Calculated properties

- Mg2Ni3In [P63/mmc]: DFT-r2SCAN density of states at the Fermi level 0.55 per eV per atom